Computed values

| Compound | Space group | Case | Theory | Remark | Result |
|---|---|---|---|---|---|
| Al8GaInAs4Sb6 | #6 | - | GGA-PBEsol | - | energy of formation -0.2 eV per atom |
| FeMgF6 | #2 | - | r2SCAN+U and HSE06 | - | highest polar longitudinal frequency 710 cm-1 |
| orthorhombic perovskite GaYO3 | - | - | r²SCAN | - | volume 11 Å³ per atom |
| Ni2YGe2 | #129 | - | r²SCAN | - | field gradient Vzz (Y) 2.18 ×10²¹ V/m²; field gradient's asymmetry (Y) 0.00 |
| KCo2ScCl8 | C2/m | - | r2SCAN+U+rVV10 shifted to the HSE06 gap | - | refractive index at 589 nm (along b) 1.77; refractive index at 589 nm (at 28° from a) 1.78; refractive index at 589 nm (at 21° from c) 1.81 |
| Na2In2TeSe3 | C2 | - | r²SCAN | - | volume 32 Å³ per atom |
| amorphous 57Bi2O3·29.9Al2O3·13.1GeO2 | - | - | r2SCAN+rVV10 | a learned potential made the glass | harmonic heat capacity (500 K) 0.343 J/(g K); harmonic heat capacity (600 K) 0.354 J/(g K) |
| Pt3SSe3Te2 | #8 | Bi incorporated on the Te sublattice (BiTe) (site 2 of 2), 1 in 12 | MS-PBEl | - | density of states within about 0.4 eV of the Fermi level 0.226 states/eV per atom |
| Co2PdTe4 | Fd-3m | - | PBEsol + spin-orbit coupling | - | plasma energy 2.4 eV; root mean square Fermi speed 0.36 ×10⁶ m/s; coupling weighted logarithmic mean phonon energy 14 meV; coupling weighted root mean square phonon energy 19 meV; lambda times mean square phonon energy 91 meV²; phonon energy below which half of lambda lies 15 meV |
| Zr2Ba3S6 | #167 | - | r2SCAN+rVV10 | - | mean Bader basin volume (Ba) 26.2 Å³; mean Bader basin volume (Zr) 14.0 Å³; mean Bader basin volume (S) 28.8 Å³ |
| SnVP2O8 | #11 | - | r2SCAN+U shifted to the HSE06 gap | - | refractive index at 589 nm (at 35° from a) 1.77; refractive index at 589 nm (at 34° from c) 1.76; refractive index at 589 nm (at 9° from b) 1.91 |
| SnMnSb2O8 | #65 | at 300 K | r2SCAN+U | - | median free path (heat carriers) 73 nm; median speed (heat carriers) 3.7 km/s; median lifetime (heat carriers) 19 ps |
| Sn3Mg5K2 | #139 | electron carriers | r2SCAN + spin-orbit coupling | The undoped crystal's own electrons and holes change the coefficient by 10 μV/K or more up to 10²⁰ per cm³ at 300 K, up to 10²¹ at 600 K and up to 10²¹ at 900 K, and the second set's often at heavier doping and lower temperature too. Those values hang on the overlap, and on giving electrons and holes the same relaxation time. r2SCAN can close a real gap. HSE06 gives these bands no gap | Seebeck coefficient at 600 K (doping 1e+18 per cm³) -29 μV/K; Seebeck coefficient at 600 K (doping 1e+19 per cm³) -30 μV/K; Seebeck coefficient at 600 K (doping 1e+20 per cm³) -39 μV/K; Seebeck coefficient at 600 K (doping 1e+21 per cm³) -74 μV/K |
| I4/mmm MoSi2(110) on I4/mmm Bi2O2Te(101), fit 2 | - | - | r2SCAN+rVV10 | this method failed a lab check: work of separation | work of separation 1.00 J/m² |
| C20H20S2 | P-1 | - | HSE | - | theoretical band gap 3.4 eV |
| SnTi3O8 | #3 | - | r²SCAN | - | energy above hull 23 meV/atom; cohesive energy 6.28 eV/atom; density 5.07 g/cm³; formation energy with spin-orbit coupling -2.937 eV/atom |
| NiTa2O6 (nickel tantalate) | #136 | - | r2SCAN+U | - | gain of a spin spiral over the lowest collinear order 0.0 meV per magnetic atom; twist of the spin spiral 0 ° per nm; angle from collinear of the spiral's nearest spins that turn 0.00 ° |
| CrFeCo14 | P4/mmm | - | r²SCAN | - | volume 11 Å³ per atom |
| Cu2HgSnSe2Te2 | Fmm2 | - | PET-OMAD-S (machine-learned potential) | - | energy of formation -0.2 eV per atom |
| Na2Sc3Cl8 | Cm | - | r²SCAN | - | electrons per atom (filled shells, Sc 3d) 1.6; band centre from the valence band top (filled shells, Sc 3d) -2.85 eV; electrons per atom (filled shells, Cl 3p) 5.5; band centre from the valence band top (filled shells, Cl 3p) -5.64 eV |
| SrCaTi2N4 | P4mm | - | PBEsol0 | - | theoretical widest gap near the Fermi level 2.567 eV; theoretical gap between filled and empty levels 2.567 eV |
| LaAuAl | Imm2 | - | r²SCAN | - | mean interband ε2 from 800 to 2500 nm 35 |
| TaMnRuPt | Pmmm | - | r²SCAN | - | log moment slope with log volume 0.83; hydrostatic bulk modulus 225 GPa |
| In2Se3 (indium(III) selenide) | #9 | - | r2SCAN and r2SCAN+rVV10 | signs depend on the cell's orientation | electrons' part of the Pockels coefficient (r33) -7.91 pm/V; electrons' part of the Pockels coefficient (r23) 3.12 pm/V; electrons' part of the Pockels coefficient (r21) -4.17 pm/V; electrons' part of the Pockels coefficient (r62) -4.10 pm/V; electrons' part of the Pockels coefficient (r42) 2.93 pm/V; electrons' part of the Pockels coefficient (r13) 2.16 pm/V |